First-principles data

WB2 (0001) with a Sn (100) overlayer, fit 2 by r2SCAN+rVV10 -> W_sep 3.26 J/m2, minimum interfacial distance 2.79 Å, Φ(Sn) − Φ(WB2) -0.768 eV
OsIn3 (P42/mnm) by PET-OMAD-S (machine-learned potential) -> formation energy 0.04 eV per atom
orthorhombic TiWPtSi3 (Amm2) by r²SCAN -> volume 14.5 Å³ per atom
tetragonal MnPd4Au3 (I4/mmm) by r²SCAN -> DOS(EF) (with SOC) 0.38 per eV per atom
GdWO4I (C2/m) by r²SCAN -> 300 K effective density of valence-band states NV 2.3e+20 cm^-3, valence-band separation Ev1 − Ev2 within the VBM spin channel 0.99 eV, separation of the valence-band edges of the two spin channels 0.02 eV
wurtzite-stannite Cu2CdGeS4 (Pmn21) by r²SCAN -> electron effective mass 0.19 m_e
orthorhombic Mg2RhIrO8 (Cmmm), at T = 600 K by r²SCAN -> size of cubic forces relative to harmonic forces in per cent for classical thermal motion 21, Γ_4ph as a percentage of Γ_total for heat-carrying phonons 10, wave-like tunneling share of κL in percent 4
M'-type LuTaO4, F substitutional on O, 4g site at (0.25, 0.08, 0.59) by r2SCAN with HSE06 band edges -> emission bandwidth at room temperature for hole capture by a center of charge 0 0.65 eV
CaSnAs2O8 (C2/m) by r²SCAN -> Debye temperature from elastic constants 426.8 K
MgFeGa (P4/nmm) by r²SCAN -> volume 16.0 Å³ per atom
orthorhombic LuPt2Si (Pnma) by r²SCAN -> avg. Bader charge (Lu) 1.79 e, avg. Bader charge (Pt) -1.26 e, avg. Bader charge (Si) 0.73 e
monoclinic Mg2V3O8 (C2/m), (001)-plane biaxial strain: +1.5% by WC -> density of states N(E) averaged over approximately EF ± 0.4 eV 0.255 states/eV per atom, spin polarization near the Fermi level 52.59 %, largest atomic spin magnetic moment 0.770 μB
BaLa5Ag6 (Cmmm) by r²SCAN -> average Bader volume per Ba atom 27.6 Å³, average Bader volume per La atom 25.4 Å³, average Bader volume per Ag atom 31.5 Å³
BaZnO2 (10-10)/Si (111) heterojunction by r2SCAN+rVV10 with HSE06 band edges -> valence-band edge of BaZnO2 above that of Si -2.24 eV, conduction-band edge of BaZnO2 above that of Si 0.626 eV
trigonal Ti3C2N (P-3m1), +1.6% [1-100] uniaxial strain by r²SCAN -> volume 10.0 Å³ per atom
orthorhombic ZnV2O6 (Pbcn), Zn self-interstitial by r2SCAN with HSE06 band edges -> emission bandwidth at room temperature for hole capture by a center of charge +1 0.46 eV
tetragonal ZrW7(201) surface (P4/mmm) by r²SCAN -> work function φ 4.05 eV
cubic HgIn2Se2S2 (F-43m) by QSGW with the vertex -> quasiparticle band gap from QSGW including vertex corrections 0.96 eV, vertex-corrected QSGW direct band gap 1.15 eV
monoclinic RbAgInF6 (C2) by r²SCAN -> 300 K effective density of valence-band states NV 7.6e+20 cm^-3, valence-band separation Ev1 − Ev2 within the VBM spin channel 1.01 eV, separation of the valence-band edges of the two spin channels 0.29 eV
NiSi2 (Cmce), (001) surface, ending in half a plane of Si over Si by r²SCAN -> out-of-plane displacement of outer silicon atoms (positive away from the slab centre) -0.22 Å
triclinic Y3CuO6 (P-1), Y self-interstitial, in equilibrium with the competing phases the host would decompose into by r2SCAN with HSE06 band edges (remark: further charges may be stable) -> charge-state +2 formation energy (EF at the VB maximum) 0.06 eV, charge-state +1 formation energy (EF at the VB maximum) 2.19 eV
rhombohedral Mn3TiSe6 (R3), at T = 300 K by r²SCAN -> median MFP of heat-carrying phonons 17 nm, median vg (heat carriers) 2.0 km/s, κ-weighted median phonon relaxation time 7.5 ps
Rb2NiPd2S4 (Fmmm) by r²SCAN -> volume 24.3 Å³ per atom
orthorhombic Ti2Pb (Cmcm) by HSE06 (remark: doubtful: it relaxed to a cell whose proportions differ from the given one's by over 8%) -> bulk elastic modulus 112 GPa
cubic TmRuGa3 (Pm-3m) by r²SCAN -> EFG tensor eigenvalue Vzz for Ru 2.84 ×10²¹ V/m², Ru quadrupolar asymmetry parameter ηQ 0.00, abs(CQ) for Ru 31.6 MHz, highest Ru NQR frequency 9.49 MHz
orthorhombic ZnSO4(110) surface (Pnma), outermost layer O, subsurface O, from the bulk band edges by HSE06 -> surface electron affinity 3.14 eV
monoclinic KIn2CrCl6 (P21/c) by r2SCAN+U+rVV10 -> occupied Cr 3d band center relative to the valence band maximum -3.16 eV, n(Cl 3p) per atom summed over filled states 5.5, occupied Cl 3p band center relative to the valence band maximum -2.97 eV
rhombohedral TiNb(PO4)3 (R3c), valence-band holes by r2SCAN+SOC (remark: The holes are so heavy that they may hop rather than move in bands, which the calculation assumes) -> max. power factor/τ (T = 300 K) 8.9 ×10¹⁰ W/(m K² s), max. power factor/τ (T = 600 K) 11 ×10¹⁰ W/(m K² s), max. power factor/τ (T = 900 K) 12 ×10¹⁰ W/(m K² s)
rhombohedral Bi6TeO12 (R-3), at T = 600 K by r2SCAN+rVV10 -> lattice thermal conductivity (κl) along [100] 1.2 W m-1 K-1, κph ∥ b 1.2 W m-1 K-1, κph ∥ c 2.0 W m-1 K-1
tetragonal K2SrP4O12 (I-4), Li substitutional on Sr by r2SCAN with HSE06 band edges (remark: further charges may be stable) -> spectral width of the emission at room temperature (e⁻ capture, initial q = 0) 0.92 eV
half-Heusler NbRhSn by r²SCAN -> vibrational frequency with the highest IR intensity 221 cm^-1, intensity of the strongest IR band 1483 km/mol, total IR intensity 1602 km/mol, ωLO,max 263 cm^-1
rhombohedral SrNi4O8 (R-3m) by r2SCAN+U -> formation energy -1.26 eV per atom